Computed values

* wurtz-stannite CdLi$_{2}$GeO$_{4}$, at 600 K: r²SCAN v$_{median}$ of heat carriers along the axis of smallest κ 1.8 km/s, median lifetime of heat-carrying phonons along the direction of lowest thermal conductivity 10 ps